First-principles data

Formula & Space group & Functional & Result \\
\hline
monoclinic Sr$_{2}$AlUS$_{6}$ & P2$_{1}$/c & r2SCAN & mean Bader charge (Sr) 1.57 e; mean Bader charge (Al) 2.36 e; mean Bader charge (U) 2.15 e; mean Bader charge (S) -1.28 e \\
trigonal Cm$_{2}$O$_{2}$Se & P$\bar{3}$m1 & r2SCAN & mean Bader charge (Cm) 1.98 e; mean Bader charge (O) -1.35 e; mean Bader charge (Se) -1.26 e \\